Computed values

formula & space group & theory & remark & result \\
\hline
K2PdSe10 & Pbam & B3LYP & it relaxed far from the starting structure & cell volume V 1864 Å³; number of formula units Z 4; volume per atom 35.84 Å³ \\
SnCd2ZnO4 & Imma & HSE06 & - & cell volume V (Z = 4) 429.8 Å³ \\
Ti3S2Se4 & P-3m1 & rev-vdW-DF2 & - & cell volume V 183.9 Å³; number of atoms in the cell 9 \\
SiP & C2/m & rVV10 & - & cell volume V (24 atoms) 502.6 Å³ \\
Mn4Fe & I4/m & MEAM (force field) & doubtful: it relaxed to a cell whose proportions differ from the given one's by over 8% & cell volume V 122.9 Å³; number of atoms in the cell 10; volume per atom 12.29 Å³ \\
BaMgPd2In2 & P-3m1 & HSE06 & - & cell volume V (Z = 1) 151.0 Å³ \\
VCoNi2 & Amm2 & r2SCAN & - & cell volume V 174.4 Å³; number of formula units Z 4 \\
Te & P2_1 & MACE-MPA-0+D3(BJ) (machine-learned potential) & - & cell volume V (4 atoms) 143.4 Å³; volume per atom 35.86 Å³ \\
BaPt2In2 & I4/mmm & HSE06 & - & cell volume V 243.8 Å³; number of atoms in the cell 10 \\
Ta2Bi2O & P-421m & r²SCAN+rVV10 & - & cell volume V (80 atoms) 1837 Å³ \\
SiGe & Pmc2_1 & SCAN & - & cell volume V 255.9 Å³; number of formula units Z 6 \\
LiAc2OsSe6 & Fm-3m & BEEF-vdW & - & cell volume V 982.9 Å³; number of atoms in the cell 40 \\
CsAg2Cl3 & Immm & r2SCAN & - & cell volume V 340.9 Å³; number of atoms in the cell 12 \\
Y3Mn4ZnAl & C2/m & r²SCAN+rVV10 & - & cell volume V 708.1 Å³; number of atoms in the cell 36; volume per atom 19.67 Å³ \\
Cs2HgOsF6 & C2/m & r2SCAN & - & cell volume V 460.8 Å³; number of formula units Z 2 \\
rocksalt ZrC & - & r²SCAN+D3(BJ)-ATM & - & cell volume V (Z = 4) 103.9 Å³ \\
Al2InGaO6 & P-3m1 & LDA & - & cell volume V 100.1 Å³; number of formula units Z 1 \\
Au6AgIn3 & P21/m & r2SCAN & - & cell volume V 403.7 Å³; number of formula units Z 2 \\
Ho(C2O4)F·4H2O & C2/c & r²SCAN+rVV10 & - & cell volume V 828.8 Å³; number of formula units Z 4; volume per atom 10.36 Å³ \\
RaTiO3 & R3m & r2SCAN & - & cell volume V (hexagonal axes, 15 atoms) 208.5 Å³; volume per atom 13.90 Å³ \\
SeOBr2 & P-1 & r²SCAN+D4 & - & cell volume V 227.0 Å³; number of atoms in the cell 8 \\
EuSn3 & P4/mmm & PBEsol & - & cell volume V 102.3 Å³; number of formula units Z 1; volume per atom 25.57 Å³ \\
Ti3Ga & Pm-3n & SevenNet-0 (machine-learned potential) & - & cell volume V 129.8 Å³; number of atoms in the cell 8; volume per atom 16.23 Å³ \\
ZrRhCuSn & F-43m & r2SCAN & - & cell volume V 267.7 Å³; number of formula units Z 4 \\